Calculated properties

compound, symmetry, method, remark, result
Pd3Te2, R32, DFT (r2SCAN), -, unit-cell volume (hexagonal axes) 323.1 Å³; number of atoms in the cell 15; volume per atom 21.54 Å³
rhombohedral lanthanum aluminate, "R-3c, No. 167", vdW-DF-cx, -, unit-cell volume (hexagonal axes) 326.7 Å³; number of formula units Z 6; volume per atom 10.89 Å³
orthorhombic LiMg2GeO3N, "Pmn2_1, No. 31", hybrid DFT (HSE06), -, unit-cell volume (Z = 2) 186.7 Å³; volume per atom 11.67 Å³
cubic LiZrIrSi, "F-43m, No. 216", WC, -, unit-cell volume (Z = 4) 234.1 Å³; volume per atom 14.63 Å³
tetragonal La3Ni4P4O2, "I4/mmm, No. 139", DFT (r2SCAN), -, unit-cell volume (26 atoms) 424.8 Å³
rhombohedral FeAg, "R-3m, No. 166", EAM (force field), -, "unit-cell volume (hexagonal axes, 6 atoms) 89.53 Å³; volume per atom 14.92 Å³"
tetragonal Nb4MoGe5Sb5, "P4/nmm, No. 129", DFT (r2SCAN), -, unit-cell volume (30 atoms) 568.5 Å³
orthorhombic SnTaGe2, "Pmc2_1, No. 26", PET-OMat-S (machine-learned potential), doubtful: it relaxed to a cell whose proportions differ from the given one's by over 8%, unit-cell volume (Z = 2) 176.0 Å³
tetragonal V2CuGa, "P4/mmm, No. 123", DFT (r2SCAN), -, unit-cell volume (4 atoms) 53.36 Å³
rhombohedral Ge8S3Se4Te, "R3m, No. 160", DFT-PBEsol, doubtful: it relaxed to a cell whose proportions differ from the given one's by over 8%, "unit-cell volume (hexagonal axes, 48 atoms) 1027 Å³"
K3SiTe3, C2/m, DFT (r2SCAN), -, unit-cell volume (Z = 4) 1057 Å³
cubic Li2AgSb, "F-43m, No. 216", DFT (r2SCAN), -, unit-cell volume 289.4 Å³; number of atoms in the cell 16